Simulation summary

Ti₈C₅ (#166) / DFT (r2SCAN) / plasma frequency 1.95 eV / electrical resistivity times electron MFP 34.1 ×10⁻¹⁶ Ω m² / min. plasma freq. 1.90 eV / highest plasma frequency ωp in any direction 1.97 eV / resistivity–mean free path product along the best axis 33.0 ×10⁻¹⁶ Ω m²
Sc2MgAu4Zn (R-3m) / DFT (r2SCAN) / unscreened free-electron (Drude) plasma energy 6.02 eV / lowest plasmon frequency 11.73 eV / −Re(ε)/Im(ε) at a wavelength of 633 nm 1.4 / fraction of incident sunlight absorbed by an opaque specimen 28 % / visible light transmittance of a 10 nm film 49 % / hyperbolic bandwidth 0.00 eV
Bi₄GaSr₂ (#139) / r²SCAN+rVV10 / real dielectric function ε1(633 nm) -15 / ε″(633 nm) 15
Ti₂Si (#140) / DFT (r2SCAN) / V/N 15.4 A^3/atom